Calculated properties

Compound; Space group; Functional; Unit-cell volume [Å³]; Number of formula units Z
ZrTiW2N2; Amm2, #38; DFT-HSE06; 155.4; 2